{"compound": "BaAuH2", "space_group": "P21/c", "method": "r²SCAN shifted to the HSE06 gap", "calculated absorption onset relative to the band gap [eV]": 0.58, "direct absorption onset at α = 10 μm⁻¹ [eV]": 2.74, "direct optical absorption coefficient α at λ = 589 nm [per μm]": 0.00, "maximum theoretical PV efficiency for a 0.5-micrometer-thick absorber (direct absorption only) [%]": 11.8}
{"compound": "strontium bismuth manganese sulfide (Sr2BiMnS5)", "space_group": "Cmc21", "method": "r²SCAN shifted to the HSE06 gap", "calculated absorption onset relative to the band gap [eV]": 0.23, "direct absorption onset at α = 10 μm⁻¹ [eV]": 1.03, "direct optical absorption coefficient α at λ = 589 nm [per μm]": 5.7, "maximum theoretical PV efficiency for a 0.5-micrometer-thick absorber (direct absorption only) [%]": 18.9}
{"compound": "Na3Ca2TcO6", "space_group": "C2/m", "method": "r²SCAN shifted to the HSE06 gap", "calculated absorption onset relative to the band gap [eV]": 0.01, "direct absorption onset at α = 10 μm⁻¹ [eV]": 1.82, "direct optical absorption coefficient α at λ = 589 nm [per μm]": 13, "maximum theoretical PV efficiency for a 0.5-micrometer-thick absorber (direct absorption only) [%]": 14.0}
{"compound": "dysprosium erbium yttrium nitride (DyErY2N4)", "space_group": "P2/m", "method": "r²SCAN shifted to the HSE06 gap", "remark": "4f levels left out", "calculated absorption onset relative to the band gap [eV]": 0.36, "direct absorption onset at α = 10 μm⁻¹ [eV]": 1.52, "direct optical absorption coefficient α at λ = 589 nm [per μm]": 20, "maximum theoretical PV efficiency for a 0.5-micrometer-thick absorber (direct absorption only) [%]": 22.4}